Computed values

[PET-OMAD-S (machine-learned potential)] rhombohedral Zn₂SSe (space group R3̄m): unit cell volume (hexagonal axes) = 204.6 Å³, number of atoms in the cell = 12
[MACE-MPA-0+D3(BJ) (machine-learned potential)] trigonal Al₄Te₂SeS (space group P3m1): unit cell volume = 212.4 Å³, number of atoms in the cell = 8